compound, space group, system, theory, lowest formation energy of an AB + BA antisite defect pair [eV]
NaTaSe2, P-6m2, elements: metals, r²SCAN+rVV10, 5.67
FeCo2, I4/mmm, elements: metals, r2SCAN meta-GGA, 0.30
manganese aluminum (MnAl), C2/m, elements: metals, r2SCAN meta-GGA, 0.42
KZn2ScSe4, P-3m1, elements: metals, HSE06 hybrid DFT, 1.76